At the GGA-PBEsol level, CuAg3Br8 in R-3m shows a volume of 24.3 Å³/atom.

According to r²SCAN, Al4CuZnO8 in F-43m (external pressure of 8 GPa) has a volume of 9.1 Å³/atom.

At the r²SCAN level, Mg4Ba5Si4 in I4/m shows a volume of 30.2 Å³/atom.

At the r²SCAN level, Be3LaAs3 in Pnma shows a volume of 18.0 Å³/atom.